1. Al₂Se₃ (Imm2), 600 K: r2SCAN+rVV10 lattice thermal conductivity within one 100 nm grain (a) 5.5 W/(m K), lattice thermal conductivity within one 100 nm grain (b) 2.5 W/(m K), lattice thermal conductivity within one 100 nm grain (c) 2.3 W/(m K)
2. TiNbAl (Pnma): DFT-r2SCAN states at the Fermi level per eV per atom of its element (Ti 3d) 1.03, states at the Fermi level per eV per atom of its element (Nb 4d) 0.76, states at the Fermi level per eV per atom of its element (Al 3p) 0.32